Calculated properties

Compound  Space group  Case  Functional  Remark  Result  measured
Au$_{2}$La$_{3}$O  C2/c, #15  -  r2SCAN  -  Re(ε) at 633 nm -5.5; imaginary part of the relative permittivity at 633 nm 10  -
Pt$_{2}$Co$_{5}$Mn  I4/mmm, #139  -  r2SCAN  -  unit cell dimension a 5.225 Å; c lattice constant 7.384 Å; density ρ 12.19 g/cm^3; mean nearest-neighbour (NN) spacing 2.612 Å  -
alluaudite-type KCu$_{4}$As$_{3}$O$_{12}$  -  -  r2SCAN  -  electron band mass 13.00 mₑ  -
In$_{3}$CuP$_{2}$Te$_{2}$  P$\bar{4}$m2, #115  -  r2SCAN+rVV10  -  shear modulus G 26.9 GPa; Young's modulus 70.2 GPa; lateral contraction ratio ν 0.31; density ρ 5.46 g/cm^3; modulus of hydrostatic compression 60.8 GPa; universal anisotropy 0.69  -
Sn$_{2}$InYBr$_{8}$  P2/m, #10  -  r2SCAN+rVV10  -  ΔE$_{f}$ -1.2 eV/atom  -
roaldite (tetrairon mononitride)  -  -  rVV10  -  local spin moment on Fe 2.96 μB  ordered moment 2.01 μB (γ', for Fe, Fe(II) face-centre site, neutron or hyperfine field)
Ti6C2N  P42/mnm  -  r2SCAN  -  DOS near E$_{F}$ (about ±0.4 eV) 0.561 states/eV per atom; Hill shear modulus 124.8 GPa; Hill-averaged Young's modulus 310.3 GPa; single-crystal elastic constant C11 333.6 GPa; single-crystal elastic constant C12 152.2 GPa; single-crystal elastic constant C13 106.8 GPa  -
AlCu$_{2}$La  P6$_{3}$/mmc, #194  -  r2SCAN  -  second-order elastic constant C$_{11}$ 151 GPa; second-order elastic constant C$_{12}$ 59.0 GPa; second-order elastic constant C$_{13}$ 47.3 GPa; second-order elastic constant C$_{33}$ 104 GPa; second-order elastic constant C$_{44}$ 5.8 GPa  -
Ga$_{2}$AgKS$_{4}$  I$\bar{4}$2m, #121  -  PBEsol  without LO-TO splitting  maximum zone-center phonon frequency (no LO-TO splitting) 346 1/cm  -
Sr2CrN3  P-1  Si on N's site, site 2i at 0.31 0.92 0.49, in the growth that favours it most  r2SCAN with HSE06 band edges  -  E$_{form}$ (E$_{F}$ at midgap) 3.31 eV  -
trichloroborane  P6$_{3}$/m, #176  at 2 GPa  PBEsol+D3(BJ)  -  lowest Γ-point phonon frequency excluding acoustic modes (imaginary reported as negative) 63.04 1/cm  -
SnInAgTe$_{4}$  I$\bar{4}$, #82  at a temperature of 300 K  r2SCAN+rVV10  -  lattice contribution to the thermal conductivity 2.0 W m-1 K-1; κ$_{lat}$ without phonon-isotope scattering 2.0 W m-1 K-1; phonon thermal conductivity for a grain size of 100 nm 1.3 W m-1 K-1; lattice thermal diffusivity α$_{L}$ 1.7 mm²/s; volumetric heat capacity at constant volume 1.18 MJ/(m³ K); heat-capacity-weighted mean anharmonic linewidth relative to frequency (%) 1.5  -
W0.762Mo0.238Si2  I4/mmm  random alloy  r2SCAN  -  ΔE$_{f}$ -0.3 eV/atom  -
ScBiO4  Cmmm  +1% biaxial strain in the (010) plane  PBEsol  doubtful: two programs disagree under PBEsol  imaginary part of the refractive index at 589 nm 0.522; real part of the complex refractive index at 193 nm 1.969; imaginary part of the refractive index at 193 nm 1.510  -
double perovskite UMnSr$_{2}$O$_{6}$  -  -  r2SCAN+U  -  second-order elastic constant C$_{44}$ 62.9 GPa; second-order elastic constant C$_{55}$ 52.9 GPa; second-order elastic constant C$_{66}$ 41.9 GPa; second-order elastic constant C$_{15}$ -0.3 GPa; second-order elastic constant C$_{25}$ 0.6 GPa; second-order elastic constant C$_{35}$ 0.5 GPa  -
PdAg$_{2}$F$_{6}$  P$\bar{3}$1m, #162  -  r2SCAN  -  V$_{zz}$ at the Ag nucleus -3.03 ×10²¹ V/m²; EFG asymmetry (Ag) 0.00; V$_{zz}$ at the F nucleus 21.0 ×10²¹ V/m²; EFG asymmetry (F) 0.25  -
Ga$_{7}$InCa$_{2}$  P$\bar{4}$m2, #115  -  r2SCAN  -  V$_{zz}$ at the Ca nucleus 0.76 ×10²¹ V/m²; EFG asymmetry (Ca) 0.08; modulus of the calcium nuclear quadrupole coupling e²Qq/h 0.750 MHz; Ca NQR frequency ν$_{NQR}$ (highest line) 0.161 MHz; V$_{zz}$ at the In nucleus -8.80 ×10²¹ V/m²; EFG asymmetry (In) 0.00  -
Sc2CrVO6  R3  at 300 K  r2SCAN+U  -  lattice contribution to the thermal conductivity 14 W m-1 K-1; κ$_{lat}$ without phonon-isotope scattering 14 W m-1 K-1; phonon thermal conductivity for a grain size of 100 nm 9.2 W m-1 K-1; lattice thermal diffusivity α$_{L}$ 4.9 mm²/s; volumetric heat capacity at constant volume 2.90 MJ/(m³ K); heat-capacity-weighted mean anharmonic linewidth relative to frequency (%) 1.3  -
Sn$_{2}$Ru$_{3}$Ta$_{2}$  R3m, #160  -  r2SCAN  -  V/N 17 A^3/atom  -
Hg$_{2}$Cs$_{3}$Cl$_{2}$F$_{5}$  I4/mmm, #139  -  r2SCAN+rVV10 shifted to the HSE06 gap  -  n(0) 1.71; optical permittivity ε$_{opt}$ 2.94; real part of the complex refractive index at 589 nm 1.74; birefringence Δn at long wavelengths 0.072; Δn(589 nm) 0.079; constringence 33  -
tetraphosphorus hexaoxide  I$\bar{4}$3m, #217  (100) slab  r2SCAN+rVV10  -  surface energy 0.1 J/m^2  -
GaN/amorphous Ti$_{0.8}$Hf$_{0.2}$O$_{1.45}$N$_{0.36}$ interface  -  -  r2SCAN with hybrid band edges  a learned potential made the glass  valence band offset (barrier for holes) 0.228 eV  -
Zr$_{2}$SeS$_{3}$  C2/m, #12  point defect Zr$_{i}$  r2SCAN+rVV10 with HSE06 band edges  further charges may be stable  E(+1/0) - E$_{VBM}$ 1.33 eV; E$_{CBM}$ - E(+1/0) 0.01 eV  -
SnMoV$_{2}$  P4/mmm, #123  -  r2SCAN  -  closest V–V contact distance 2.59 Å; distance between the nearest vanadium and molybdenum atoms 2.66 Å; distance between the nearest vanadium and tin atoms 2.83 Å  -